Computed values

| compound | space group | theory | result |
|---|---|---|---|
| Ga5Fe2Hf4 | P2/m, #10 | DFT (r2SCAN) | energy above hull 133 meV/atom; cohesive energy 4.80 eV/atom; states at Fermi level 0.49 per eV per atom; unenhanced Sommerfeld coefficient 12.8 mJ/(mol K²); density 10.39 g/cm³; formation energy with spin-orbit coupling -0.351 eV/atom |
| W3Ta3B4 | Amm2, #38 | DFT (r2SCAN) | energy above hull 5 meV/atom; cohesive energy 7.88 eV/atom; states at Fermi level 0.31 per eV per atom; unenhanced Sommerfeld coefficient 7.4 mJ/(mol K²); density 15.77 g/cm³; formation energy with spin-orbit coupling -0.622 eV/atom |
| ScYAsTe | R3m, #160 | r²SCAN+rVV10 | energy above hull 64 meV/atom; cohesive energy 5.14 eV/atom; states at Fermi level 0.53 per eV per atom; unenhanced Sommerfeld coefficient 5.04 mJ/(mol K²); density 5.66 g/cm³; formation energy with spin-orbit coupling -1.610 eV/atom |
| TiHfSbAs | P-6m2, #187 | DFT (r2SCAN) | energy above hull 2 meV/atom; cohesive energy 5.00 eV/atom; states at Fermi level 0.34 per eV per atom; unenhanced Sommerfeld coefficient 3.24 mJ/(mol K²); density 8.61 g/cm³; formation energy with spin-orbit coupling -0.884 eV/atom |
| CuTi2Se4 | Fd-3m | DFT (r2SCAN) | energy above hull 4 meV/atom; cohesive energy 4.45 eV/atom; states at Fermi level 0.47 per eV per atom; unenhanced Sommerfeld coefficient 7.70 mJ/(mol K²); density 5.42 g/cm³ |
| AlV6Sb | Amm2, #38 | DFT (r2SCAN) | energy above hull 93 meV/atom; cohesive energy 4.46 eV/atom; states at Fermi level 0.50 per eV per atom; unenhanced Sommerfeld coefficient 9.52 mJ/(mol K²); density 6.53 g/cm³; formation energy with spin-orbit coupling -0.185 eV/atom |
| Al9Ag2Ba3 | Immm, #71 | DFT (r2SCAN) | energy above hull 116 meV/atom; cohesive energy 3.33 eV/atom; states at Fermi level 0.29 per eV per atom; unenhanced Sommerfeld coefficient 9.4 mJ/(mol K²); density 4.38 g/cm³ |
| Ga4PtIr3 | P4/mmm, #123 | DFT (r2SCAN) | energy above hull 49 meV/atom; cohesive energy 5.26 eV/atom; states at Fermi level 0.22 per eV per atom; unenhanced Sommerfeld coefficient 4.08 mJ/(mol K²); density 15.42 g/cm³; formation energy with spin-orbit coupling -0.429 eV/atom |
| Ga3Rh4La2 | Cmce, #64 | DFT (r2SCAN) | energy above hull 16 meV/atom; cohesive energy 5.11 eV/atom; states at Fermi level 0.40 per eV per atom; unenhanced Sommerfeld coefficient 8.46 mJ/(mol K²); density 9.13 g/cm³ |
| Pt3Rh2Fe3 | Immm, #71 | DFT (r2SCAN) | energy above hull 39 meV/atom; cohesive energy 5.48 eV/atom; states at Fermi level 0.65 per eV per atom; unenhanced Sommerfeld coefficient 12.32 mJ/(mol K²); density 14.2 g/cm³; formation energy with spin-orbit coupling -0.230 eV/atom |
| Cd2CaLiF8 | Pmmm, #47 | DFT (r2SCAN) | energy above hull 93 meV/atom; cohesive energy 3.82 eV/atom; states at Fermi level 0.51 per eV per atom; unenhanced Sommerfeld coefficient 14.5 mJ/(mol K²); density 4.69 g/cm³ |
| RhNi3As8 | P2/m, #10 | DFT (r2SCAN) | energy above hull 16 meV/atom; cohesive energy 3.87 eV/atom; states at Fermi level 0.25 per eV per atom; unenhanced Sommerfeld coefficient 7.0 mJ/(mol K²); density 7.31 g/cm³ |
| CuPt4Pd2 | C2/m, #12 | DFT (r2SCAN) | energy above hull 37 meV/atom; cohesive energy 5.03 eV/atom; states at Fermi level 1.26 per eV per atom; unenhanced Sommerfeld coefficient 20.72 mJ/(mol K²); density 17.07 g/cm³; formation energy with spin-orbit coupling -0.062 eV/atom |
| Ag4Al | I4/m | DFT (r2SCAN) | energy above hull 36 meV/atom; cohesive energy 3.04 eV/atom; states at Fermi level 0.27 per eV per atom; unenhanced Sommerfeld coefficient 3.25 mJ/(mol K²); density 9.08 g/cm³ |
| Sn2Au15Ca2 | R-3m, #166 | DFT (r2SCAN) | energy above hull 35 meV/atom; cohesive energy 3.54 eV/atom; states at Fermi level 0.33 per eV per atom; unenhanced Sommerfeld coefficient 14.8 mJ/(mol K²); density 14.14 g/cm³; formation energy with spin-orbit coupling -0.283 eV/atom |
| Sn3Nb2Hf4C3 | C2/c, #15 | DFT (r2SCAN) | energy above hull 8 meV/atom; cohesive energy 6.63 eV/atom; states at Fermi level 0.37 per eV per atom; unenhanced Sommerfeld coefficient 10.4 mJ/(mol K²); density 10.7 g/cm³; formation energy with spin-orbit coupling -0.718 eV/atom |
| PdFe2Nb | P4/mmm, #123 | DFT (r2SCAN) | energy above hull 181 meV/atom; cohesive energy 4.96 eV/atom; states at Fermi level 0.48 per eV per atom; unenhanced Sommerfeld coefficient 4.52 mJ/(mol K²); density 9.34 g/cm³ |
| SnU2Tl2Te6 | C2/m, #12 | r²SCAN+rVV10 | energy above hull 37 meV/atom; cohesive energy 3.88 eV/atom; states at Fermi level 0.13 per eV per atom; unenhanced Sommerfeld coefficient 3.4 mJ/(mol K²); density 7.18 g/cm³; formation energy with spin-orbit coupling -0.665 eV/atom |
| BaPtSnGe2 | I4mm | DFT (r2SCAN) | energy above hull 20 meV/atom; cohesive energy 4.42 eV/atom; states at Fermi level 0.34 per eV per atom; unenhanced Sommerfeld coefficient 4.05 mJ/(mol K²); density 8.42 g/cm³; formation energy with spin-orbit coupling -0.667 eV/atom |
| Sc3AgAl | Cmcm | DFT (r2SCAN) | energy above hull 48 meV/atom; cohesive energy 3.99 eV/atom; states at Fermi level 0.69 per eV per atom; unenhanced Sommerfeld coefficient 8.10 mJ/(mol K²); density 4.27 g/cm³ |
| GaCu2La2 | Immm, #71 | DFT (r2SCAN) | energy above hull 48 meV/atom; cohesive energy 4.04 eV/atom; states at Fermi level 0.95 per eV per atom; unenhanced Sommerfeld coefficient 11.15 mJ/(mol K²); density 7.18 g/cm³ |
| Sc5Co4Si10 | P4/mbm | DFT (r2SCAN) | energy above hull 11 meV/atom; cohesive energy 5.21 eV/atom; states at Fermi level 0.44 per eV per atom; unenhanced Sommerfeld coefficient 19.6 mJ/(mol K²); density 4.41 g/cm³ |
| Tc2Cl8F | C2/m, #12 | r²SCAN+rVV10 | energy above hull 51 meV/atom; cohesive energy 3.31 eV/atom; states at Fermi level 0.63 per eV per atom; unenhanced Sommerfeld coefficient 16.2 mJ/(mol K²); density 2.95 g/cm³ |
| Fe17Ho2C3 | R-3m, #166 | DFT (r2SCAN) | energy above hull 47 meV/atom; states at Fermi level 0.52 per eV per atom; unenhanced Sommerfeld coefficient 26.8 mJ/(mol K²); density 8.01 g/cm³; net moment without 4f moments 41.83 μB per formula unit |